According to r2SCAN, RaPd2S4 [P21/m] has a first-neighbor distance r(S–S) of 2.09 Å, a d_NN(Pd–S) of 2.33 Å and a d_NN(Ra–S) of 3.28 Å. At the r2SCAN+rVV10 level, Cs3AcBi2Te6 [C2/m] shows a d_NN(Bi–Te) of 3.17 Å, a d_NN(Ac–Te) of 3.32 Å and a d_NN(Cs–Te) of 3.74 Å. According to r2SCAN+U, NiMnAsO6 [P-31c] has a d_NN(As–O) of 1.82 Å, a d_NN(Mn–O) of 1.88 Å and a d_NN(Ni–O) of 2.06 Å. According to r2SCAN, MnPdPt2 [P4/mmm] has a d_NN(Mn–Pd) of 2.76 Å and a first-neighbor distance r(Pt–Pt) of 2.76 Å. At the r2SCAN level, ZrTaMo [Imma] shows a first-neighbor distance r(Mo–Mo) of 2.66 Å, a d_NN(Ta–Mo) of 2.73 Å and a d_NN(Zr–Ta) of 3.15 Å. According to r2SCAN, silver selenite [P21/c] has a d_NN(Se–O) of 1.71 Å and a d_NN(Ag–O) of 2.31 Å.